Calculated properties

Formula  Symmetry  Theory  Remark  Result
Ni$_6$CuO$_8$  Fm$\bar{3}$m  PBE+U  -  magnetic moment per formula unit 0.42 μB
CoPb2I6  C2/m  hybrid DFT (HSE06)  another spin order may be lower  net magnetic moment 3.00 μB/formula unit
KIr$_4$B$_4$  I4/m  DFT (r2SCAN)  -  net moment 0.00 μB/formula unit
L12 Ni$_3$In  -  DFT (r2SCAN)  -  net moment per formula unit 0.94 μB
thallium antimony telluride  R$\bar{3}$m  DFT (r2SCAN)  -  net magnetic moment 0.00 μB per formula unit
LiBeBO$_3$  Cc  DFT (r2SCAN)  -  net magnetic moment 0.00 μB per formula unit
K$_5$I$_4$  C2/m  r2SCAN+rVV10  -  net moment 0.00 μB/formula unit
Zn$_2$CrS$_4$  Cm  r2SCAN+rVV10  the magnetic order is undecided  total spin moment 2.22 μB/formula unit
antimony trifluoride  C2  r2SCAN+rVV10  -  total spin moment 0.00 μB/formula unit
Be$_4$In$_5$Ir$_3$S$_{16}$  P2$_1$/c  r2SCANh  -  net magnetic moment 0.00 μB per formula unit
potassium tungstate  C2/m  DFT (r2SCAN)  -  net magnetic moment 0.00 μB per formula unit
Lu$_2$Fe$_2$O$_5$  Pbam  DFT (r2SCAN)  -  total spin moment 0.01 μB/formula unit
Re4B3  Pnma  DFT (r2SCAN)  -  total spin moment per formula unit 0.00 μB
SrFe$_2$S$_4$  I4/m  LDA+U  -  total magnetic moment 0.00 μB per formula unit
Ba$_2$LaPt  P4/nmm  vdW-DF3-opt2  -  magnetic moment 0.00 μB per formula unit
K$_6$MgO$_4$  P6$_3$mc  hybrid DFT (HSE06)  -  net magnetic moment 0.00 μB per formula unit